DFT results

yttrium sesquitelluride (Y2Te3) [C2/m] | r²SCAN+rVV10 and r²SCAN | hole Fröhlich coupling constant 0.945 | h⁺ polaron binding energy 22 meV | hole polaron effective mass 0.47 mₑ | effective LO phonon energy ħω_LO 23 meV
Rb4OCl2 [I4/mmm] | PBEsol | volume per atom 34 Å³/atom
barite (barium sulfate), strontium-for-barium substitution (SrBa), in the growth that favours it most | r²SCAN with HSE06 band edges | defect formation energy E^f for a mid-gap Fermi level -0.02 eV
C10H16Cl2N2O4 [P21/c] | r²SCAN+rVV10 | mean atoms-in-molecules (AIM) basin volume for C 8.5 Å3 | mean atoms-in-molecules (AIM) basin volume for H 5.3 Å3 | mean atoms-in-molecules (AIM) basin volume for O 16.7 Å3 | mean atoms-in-molecules (AIM) basin volume for N 10.9 Å3 | mean atoms-in-molecules (AIM) basin volume for Cl 30.3 Å3
AlCdSbSe [R3m] | r²SCAN+rVV10, without spin-orbit coupling, over all directions | conduction-band effective mass 0.14 mₑ
Sc3YBN5 [Imm2] | evGW0@PBEsol | calculated band gap 0.5 eV
ZnCaGe(10-10) surface [P-62m], 6.0 Å film | HISS | density of states N(E) averaged over approximately EF ± 0.2 eV 0.522 states/eV per atom
Bi4Zr5 [I4/m] | r²SCAN+rVV10 | total spin moment (SOC included) 2.47 μB per formula unit